Calculated properties

rhombohedral FeCr(BO₃)₂ in R3̄ was studied in PBE, where its cell volume V (hexagonal axes) equals 270.0 Å³, its number of formula units Z equals 3 and its volume per atom equals 9.000 Å³. orthorhombic YScIr₂Ga₄ intermetallic in Amm2 was studied in r2SCAN, where its cell volume V equals 279.4 Å³ and its number of formula units Z equals 2. Within HSE12s, Pt2NiZn in Cmmm (remark: doubtful: the cell isn't fully relaxed) is found to have a cell volume V of 109.0 Å³ and a number of atoms in the cell of 8. stannite Ag₂ZnSnTe₄ was studied in PBEsol, where its cell volume V (Z = 2) equals 499.2 Å³ and its volume per atom equals 31.20 Å³.